Computed values

monoclinic FeTiSnO6 (P2/m, No. 10)
functional: r2SCAN+U+rVV10
FM stabilisation energy against the most favourable competing order: -104 meV per magnetic atom